Simulation summary

Mg2ZrIn4 (space group I4/mmm) by DFT (r2SCAN) => abs. cross section per particle volume (small sphere in water, 400–700 nm) 12 μm²/μm³, abs. cross section per particle volume (small sphere in water, 700–1350 nm) 4.1 μm²/μm³
NbMoS3 (space group P21/m) by DFT (r2SCAN) => abs. cross section per particle volume (small sphere in water, 400–700 nm) 10 μm²/μm³, abs. cross section per particle volume (small sphere in water, 700–1350 nm) 6.1 μm²/μm³